Simulation summary

Task: estimate the HSE06 hybrid DFT result for a vanadium substitutional on zinc in Zn₂Ge₂As₃P [No. 5].
Answer: transition level above valence band (+1/0) 0.62 eV and transition level below conduction band (+1/0) 0.73 eV

Q: What does r2SCAN meta-GGA give for Al₈Mn₄Th [No. 139]?
A: The density is 5.34 g/cm³, the energy above competing phases is -5 meV/atom, the cohesive energy is 4.01 eV/atom and the states at Fermi level is 0.44 per eV per atom.

Task: estimate the HSE06 hybrid DFT result for Pd₂Ni₂GeTi [No. 99].
Answer: density of states within about 0.2 eV of the Fermi level 0.227 states/eV per atom

Task: estimate the r2SCAN meta-GGA result for VCoNiGa [I-4m2].
Answer: reflectance (450 nm) 50 %, reflectance (550 nm) 56 %, reflectance (633 nm) 56 % and reflectance (650 nm) 55 %

Q: What does r²SCAN+rVV10 give for amorphous Si₁₆B₃₀C₃₅N₁₉ (density 2.620 g/cm³) (remark: a learned potential made the glass; this method failed its lab check; its conductivities tend to be low)?
A: The Allen-Feldman thermal conductivity at 300 K is 1.45 W/(m K) and the thermal diffusivity at 300 K is 0.680 mm²/s.

Q: What does r2SCAN meta-GGA give for Ca2RuB10 [Pbam]?
A: The quadrupole coupling size (Ru) is 250 MHz and the highest NQR line (Ru) is 73.9 MHz.

Task: estimate the r²SCAN with HSE06 band edges result for a tin substitutional on bismuth in BiCsF₆ [No. 148] (remark: further charges may be stable).
Answer: zero phonon line (electron capture at charge 0) 1.79 eV, relaxation energy (electron capture at charge 0) 1.45 eV, mean phonon energy (electron capture at charge 0) 40 meV, lower bound on the Huang Rhys factor (electron capture at charge 0) 36.4 and classical barrier to nonradiative capture (electron capture at charge 0) 0.02 eV

Task: estimate the r2SCAN meta-GGA result for AuCsF₆ [No. 148].
Answer: energy above hull 0.0 meV/atom, cohesive energy 2.89 eV/atom, density 5.18 g/cm³ and formation energy with spin-orbit coupling -1.754 eV/atom

Q: What does DFT (PBEsol) give for ZnTi₂Ge₃ [No. 38] (-2% biaxial strain parallel to (100))?
A: The density of states within about 0.2 eV of the Fermi level is 0.492 states/eV per atom, the energy relative to the unstrained cell is 8.186 meV/atom and the mean in-plane stress, positive in tension is -4.502 GPa.

Q: What does r2SCAN meta-GGA give for hexagonal ZnLiSb?
A: The hole Frohlich coupling is 0.367, the hole polaron binding is 11 meV, the hole polaron mass is 0.23 m_e and the mean longitudinal polar phonon is 29 meV.

Q: What does r2SCAN meta-GGA give for LiRhAl2 [Fm-3m]?
A: The density is 5.05 g/cm³, the energy above competing phases is -30 meV/atom, the cohesive energy is 4.29 eV/atom and the states at Fermi level is 0.35 per eV per atom.

Q: What does r2SCAN meta-GGA give for Sr7AuGa16Te16Se16 [P2]?
A: The energy of formation is -0.95 eV per atom.